First-principles data

the study of a defect (r²SCAN, against HSE06's band edges) run on Y3SbO7 [Cmcm], interstitial Cl finished: E_f(defect) at EF = (EV + EC)/2 for the most favorable chemical potentials = 4.04 eV, interstitial incorporation energy of chlorine from its elemental phase, with the Fermi level at the centre of the band gap = 2.84 eV
the study of a defect (r²SCAN+rVV10, against HSE06's band edges) run on Se2Si [P2_1/c, #14], Pb substituting for Se (Pb(Se)) finished: E_f(defect) at EF = (EV + EC)/2 for the most favorable chemical potentials = 1.92 eV
the study of a defect (r²SCAN+rVV10, against HSE06's band edges) run on As3Ba3OTa [Pnma, #62], Cr substituting for Ta (Cr(Ta)) finished: E_f(defect) at EF = (EV + EC)/2 for the most favorable chemical potentials = 0.99 eV, formation energy of the defect on its preferred site (Fermi level at midgap, most favourable chemical potentials) = 0.99 eV
the study of a defect (r²SCAN, against HSE06's band edges) run on SrTa2O6 [Pnma], interstitial H finished: E_f(defect) at EF = (EV + EC)/2 for the most favorable chemical potentials = -0.34 eV